DFT results

compound	space group	functional	result
CuMoTi4	P4/mmm	r2SCAN meta-GGA	magnetisation μ_0M 0.13 T; spin polarisation P(E_F) -14 %
La2RhSi	R3m	r2SCAN+rVV10	cohesion energy 5.52 eV per atom; density ρ 5.84 g/cm^3